Formula; Symmetry; Case; Theory; Result
AgCd2AlTe4; I-42m; +3% biaxial strain in the (001) plane; r²SCAN; lowest optical phonon at the zone centre (negative if imaginary) 33.45 cm⁻¹
Si₃C; C2/m; -0.75% biaxial strain in the (001) plane; PET-OMat-S (machine-learned potential); lowest optical phonon at the zone centre (negative if imaginary) 80.38 cm⁻¹
beta-cristobalite SiO₂; I4̄2d; +3% shear strain between [110] and [001]; PBEsol; lowest optical phonon at the zone centre (negative if imaginary) 126.2 cm⁻¹
HgSiF₆; R3̄; -; AM05; lowest optical phonon at the zone centre (negative if imaginary) 103.9 cm⁻¹
HfGa2Al; I4/mmm; -; PET-OMat-S (machine-learned potential); lowest optical phonon at the zone centre (negative if imaginary) 84.96 cm⁻¹
HfTaN; Pmn2₁; -; PBEsol; "lowest optical phonon at the zone centre (negative if imaginary) 126.2 cm⁻¹; electron-phonon coupling constant λ 0.193; electrons' mean free path at 300 K 11.39 nm"
Ti₃Fe₂Zn; P4/mmm; at 5 GPa; SevenNet-l3i5 (machine-learned potential); lowest optical phonon at the zone centre (negative if imaginary) 100.3 cm⁻¹
MgWRh₂; P4/mmm; +3% biaxial strain in the (100) plane; PBEsol; lowest optical phonon at the zone centre (negative if imaginary) 123.9 cm⁻¹
SC16 GaAs; -; -; WC; lowest optical phonon at the zone centre (negative if imaginary) 59.97 cm⁻¹
CuGePS; R3m; +3.38% shear strain between [1-100] and [11-20]; PBEsol; lowest optical phonon at the zone centre (negative if imaginary) 71.53 cm⁻¹
Cs3RbBr4; Cmmm; +2% uniaxial strain along [001]; r²SCAN; "lowest optical phonon at the zone centre (negative if imaginary) 23.54 cm⁻¹; mean electronic relative permittivity 2.432; long-wavelength refractive index (mean over directions) 1.559"
Zr₂CoIr₃In₂; C222; -; PBEsol; lowest optical phonon at the zone centre (negative if imaginary) 36.95 cm⁻¹
Ba3In2O6; I4/mmm; +1.5% shear strain between [110] and [001]; PET-MAD-S 1.6 (machine-learned potential); lowest optical phonon at the zone centre (negative if imaginary) 62.42 cm⁻¹
Al3BP3As; Pmm2; -; PBEsol; lowest optical phonon at the zone centre (negative if imaginary) 85.58 cm⁻¹
NaIn₃P₂Te₂; P4̄m2; -3% biaxial strain in the (001) plane; PBEsol; lowest optical phonon at the zone centre (negative if imaginary) 13.82 cm⁻¹
YInV₂O₈; I4̄; -; SevenNet-0 (machine-learned potential); lowest optical phonon at the zone centre (negative if imaginary) 110.3 cm⁻¹
Ta₃PtB₄; Pmmm; -; PBEsol; lowest optical phonon at the zone centre (negative if imaginary) 93.50 cm⁻¹
GeTa₂Se₄; C2/m; -; PET-OMat-S (machine-learned potential); lowest optical phonon at the zone centre (negative if imaginary) 56.35 cm⁻¹
MnP-type VS; -; -; PBEsol; lowest optical phonon at the zone centre (negative if imaginary) 131.2 cm⁻¹
Ti4HfRu; P4/mmm; -; PET-MAD-S 1.6 (machine-learned potential); lowest optical phonon at the zone centre (negative if imaginary) 81.39 cm⁻¹
HfOsIrAl; F4̄3m; -; PBEsol; "lowest optical phonon at the zone centre (negative if imaginary) 175.1 cm⁻¹; mean lattice thermal conductivity at 300 K 23.60 W/(m K); mean lattice thermal conductivity at 300 K with a single isotope of each element 24.07 W/(m K)"
Hf3SSe2Te3; P3m1; -4.5% biaxial strain in the (0001) plane, other dimensions held; r²SCAN+D3(BJ); lowest optical phonon at the zone centre (negative if imaginary) 21.20 cm⁻¹
YLu₃C₂F₄; Cm; -; PBEsol; lowest optical phonon at the zone centre (negative if imaginary) 97.50 cm⁻¹
Zn₄SSe₃; P3m1; -; r²SCAN; lowest optical phonon at the zone centre (negative if imaginary) 44.88 cm⁻¹